Simulation summary

At the DFT (r2SCAN) level, YbGaAlSe2S2 (No. 75) shows a mean atomic volume of 23 Å³/atom.
At the DFT (r2SCAN) level, Sc6CdGaC2 (Fm-3m) shows a mean atomic volume of 18 Å³/atom.
According to DFT (r2SCAN), garnet-type Sr3Y2Ge3O12 has a mean atomic volume of 14 Å³/atom.
According to DFT (r2SCAN), Sc2CuZn (P4/mmm) has a mean atomic volume of 18 Å³/atom.
According to hybrid DFT (HSE06), Sr3Hf3Sb2P4 (P-1) has a mean atomic volume of 25 Å³/atom.
According to r2SCAN+U+rVV10, CsLiFe2Cl8 (No. 12) has a mean atomic volume of 28 Å³/atom.
At the DFT (r2SCAN) level, HfTa3Mn3Fe4Zn (No. 156) shows a mean atomic volume of 14 Å³/atom.
At the DFT (r2SCAN) level, Ag2HgGeS2Se2 (Fmm2) shows a mean atomic volume of 25 Å³/atom.
At the PBE0-1/3 level, Al4TiSnO10 (No. 38) shows a mean atomic volume of 10 Å³/atom.
At the DFT (LDA) level, MgCdZn3O5 (No. 44) shows a mean atomic volume of 12 Å³/atom.
At the mBEEF level, Mg2AuAg (No. 123) shows a mean atomic volume of 17 Å³/atom.
At the DFT (r2SCAN) level, Mg6AgGa (No. 139) shows a mean atomic volume of 21 Å³/atom.